tetragonal BaCu2O2 in I41/amd, no. 141 by the RPA on a reaction (on r2SCAN's orbitals) -> average discharge voltage to a 1.5 V cutoff vs. Li metal (RPA) 1.96 V